Simulation summary

Ba₂N₂Se (C2/c, monoclinic) was studied in r²SCAN+rVV10, where its magnetic moment per atom equals 0.00 μ_B/atom.

Within r²SCAN+rVV10, Au₄F₅Na (I4/m, tetragonal) is found to have a magnetic moment per atom of 0.00 μ_B/atom.

Within r²SCAN+U+rVV10, Cl₅ORb₂W (I4mm, tetragonal) is found to have a magnetic moment per atom of 0.00 μ_B/atom.

Within r²SCAN+U+rVV10, Cl₆FeTl₄ (Cc, monoclinic) is found to have a magnetic moment per atom of 0.00 μ_B/atom.